Computed values

Compound & Symmetry & Theory & Remark & Magnetic moment [μB per formula unit] \\
\hline
Ba3BeO4 & R-3c & r2SCAN meta-GGA & - & 0.00 \\
K3Pa3PuSe8 & R-3m & r2SCAN+rVV10 & - & 0.00 \\
GdNi4As2 & P42/mnm & r2SCAN meta-GGA & - & 0.00 \\
Ca2LaSbO6 & Pc & r2SCAN meta-GGA & - & 0.00 \\
NaCaRhH6 & F-43m & r2SCAN meta-GGA & - & 0.00 \\
Li3H2F & Immm & r2SCAN+rVV10 & - & 0.00 \\
La5Ru2Pb & I4/mcm & DFT (PBE) & - & 0.00 \\
CaNiIr & Imma & r2SCAN meta-GGA & the magnetic order is undecided & 0.23 \\
TiTa4N5 & P-62m & r2SCAN meta-GGA & - & 0.00 \\
V4Nb2MoWSe16 & Amm2 & rVV10 & another spin order may be lower & 3.92 \\
Ba2Ca3Sb3As & P63/mcm & r2SCAN meta-GGA & - & 0.00 \\
Y2Al & Pnma & r2SCAN meta-GGA & - & 0.00 \\
RuScAl2O6 & R3 & HSEsol & another spin order may be lower & 1.0 \\
NiCO5 & P1 & optB86b-vdW+U & doubtful: the run may have ended in a false, metastable or unconverged electronic or spin state; another spin order may be lower & 2.00 \\
ZnBeBr4 & I222 & r2SCAN+rVV10 & - & 0.00 \\
Sc8RhZn2 & C2/m & r2SCAN meta-GGA & - & 1.46 \\
Cr2HfGeSe6 & Fdd2 & r2SCAN meta-GGA & - & 6.0 \\
LuMnNiGe2 & I-4m2 & DFT (PBEsol) & another spin order may be lower & 1.57 \\
Fe3Ti3O10 & Cm & r2SCAN+U & - & 0.00 \\
Fe3Ni2 & C2/m & DFT-LDA & - & 9.07 \\
SrFeO2 & P4/mmm & DFT (PBE) & other calculations of this phase find no net moment & 4.00 \\
CsCo2AsTe & I4mm & r2SCAN meta-GGA & - & 0.00 \\
RuCo5 & Cmmm & DFT (PBEsol) & another spin order may be lower & 5.84 \\
Li2CrOBr5 & Cm & r2SCAN meta-GGA & another spin order may be lower & 1.00 \\